First-principles data

formula	space group	system	functional	result
VKS₂	Pna2₁	-	r²SCAN	calculated bandgap energy 0.0 eV
SrAl2	Fd-3m	on the lattice of LaAl2	PET-OMAD-S (machine-learned potential)	lowest optical phonon frequency at Γ (imaginary shown as negative) 138.3 cm-1